Computed values

Compound	Space group	Case	Method	Remark	Result	measured
orthorhombic La3Ni2Si7	Cmmm	-	r2SCAN	-	DOS(EF) 0.31 per eV per atom	-
orthorhombic Bi2TeO6	Cmce	-	r2SCANh, of the electrons alone, at long wavelengths	-	birefringence Δn 0.099; index of refraction (n) 2.257	-
monoclinic SrCu2(TeO3)2Cl2	P2_1	-	r2SCAN shifted to the HSE06 gap	-	n(0) 1.94; ε∞ 3.77; RI at 589 nm 1.99; double refraction at long wavelengths 0.028; refractive-index anisotropy at 589 nm 0.035; Abbe number Vd 23	-
monoclinic CsCrV2O7	P2/c	-	r2SCAN+U	-	mean on-site interatomic force constant (IFC) for Cs 46 N/m; mean on-site interatomic force constant (IFC) for Cr 347 N/m; mean on-site interatomic force constant (IFC) for V 613 N/m; mean on-site interatomic force constant (IFC) for O 251 N/m	-
KTl2NdBr6	R3	-	HSE06	4f levels left out	calculated direct gap Eg^dir 4.86 eV	-
orthorhombic ZrTiPbO2	Cmcm	-	PBEsol+DMFT	-	largest paramagnetic-state d-shell local moment at long times 0.898 Bohr magnetons; instantaneous d-shell moment (maximum over sites) 1.622 Bohr magnetons; effective mass enhancement 2.303	-
orthorhombic ordered Mg0.4Cd0.4Hg0.2Te	Imm2	-1.6% biaxial strain in the (100) plane	HSE06	-	calculated VBM–CBM gap 1.77 eV	-
In2GaBSb2As2	Pmm2	-	AM05	-	calculated VBM–CBM gap 0.00 eV	-
tetragonal Rh3Pt	I4/mmm	(100) facet, 3.8 Å film	vdW-DF-C09	-	density of states N(E) averaged over approximately EF ± 0.2 eV 2.249 states/eV per atom	-
orthorhombic MgV2O5	Cmcm	-	r2SCAN	-	longest O bond length in the first coordination shell 2.029 Å	-
Ta-terminated tungsten carbide-structured TaN(0001)–Ni(111) interface	-	-	r2SCAN+rVV10	-	ideal work of separation 5.78 J/m²; work of adhesion Wad (at most 2γ_metal) 4.94 J/m²; Young–Dupré contact angle 0 deg; interfacial separation 2.15 Å	-
tetragonal CoGa4Al	I4/mcm	-	PBEsol	-	crystal density 6.65 g/cc; energy relative to competing phases 6 meV atom⁻¹; N(EF) 0.46 per eV per atom	-
Fm-3m Ag(100) on Pnma CaSc2O4(001)	-	-	r2SCAN+rVV10 with HSE06 band edges	this method failed a lab check: a barrier's change between two metals on one substrate	φBn 1.86 eV; φBp 3.34 eV	-
monoclinic KBa2P5O15	Pc	-	r2SCAN	signs depend on the cell's orientation	r11 (ionic) -0.61 pm/V; r13 (ionic) -0.43 pm/V; r23 (ionic) -0.36 pm/V; r53 (ionic) 0.41 pm/V; r33 (ionic) 0.02 pm/V; r42 (ionic) -0.25 pm/V	-
WMnPt4	P4/mmm	-	r2SCAN	-	unscreened plasma frequency 5.11 eV; RMS Fermi velocity 5.37 ×10⁵ m/s; λ × ρ0 11.1 ×10⁻¹⁶ Ω m²; ωp,min 2.94 eV; largest intraband plasma frequency 5.90 eV; resistivity–mean free path product along the best axis 8.64 ×10⁻¹⁶ Ω m²	-
rhombohedral CaYAs2	R-3m	spin-orbit: if heavy	isotropic Eliashberg theory in r2SCAN	-	superconducting Tc within the isotropic approximation to Eliashberg theory 0.0 K	-
cubic Lu4Ru7Ge6	Im-3m	-	r2SCAN, from the optical spectrum	-	Drude plasma frequency 2.29 eV	-
MoSeS	P-3m1	-	HSE06+SOC	-	ratio of electrical conductivity to relaxation time at 600 K without doping 4.6e-05 ×10¹⁸ per Ω m s; ratio of electrical conductivity to relaxation time at 900 K without doping 0.0048 ×10¹⁸ per Ω m s	-
Mn3Pb3Se5Te	P3m1	-	r2SCAN	-	cell volume per atom 25.4 Å³ per atom	-
cubic NaBr(110)/tetragonal CuInSe2(110) interface	-	-	r2SCAN+rVV10 with HSE06 band edges	-	valence band step from CuInSe2 to NaBr -2.46 eV; conduction band step from CuInSe2 to NaBr 2.14 eV	-
Sr5(AsO4)3Cl apatite	-	-	r2SCAN	-	number of 3p electrons per chlorine atom in filled states 5.8; Cl 3p-band center vs. VBM (occupied states) -1.59 eV	-
tetragonal TlPbAcBr6	P4_2nm	-	r2SCAN+rVV10	-	electric field gradient (EFG) Vzz at thallium nuclei 3.03 ×10²¹ V/m²; asymmetry parameter η of the Tl EFG tensor 0.31; electric field gradient (EFG) Vzz at lead nuclei -3.77 ×10²¹ V/m²; asymmetry parameter η of the Pb EFG tensor 0.16; electric field gradient (EFG) Vzz at actinium nuclei 7.97 ×10²¹ V/m²; asymmetry parameter η of the Ac EFG tensor 0.68	-
GaSb (gallium antimonide)	-	-	SCAN0	-	calculated VBM–CBM gap 1.41 eV	band gap 0.72 eV (sphalerite, at Γ)
Fm-3m TaC(100) on Pca21 ZrO2(100)	-	-	r2SCAN+rVV10	-	closest atomic contact across the interface 2.07 Å; interface dipole -0.688 eV	-